orthorhombic ordered Hf1.5Zr0.5O (space group Imma, #74)
functional: MACE-MPA-0 (machine-learned potential)
remark: doubtful: the cell and its end members may not have kept one structure
Zr2O–Hf2O mixing energy (P42/mnm endmembers as reference): -1.271 meV per atom